Computed values

TmPdGe (space group Imm2); r²SCAN (remark: 4f moments left out); magnetic moment 0.00 μB per formula unit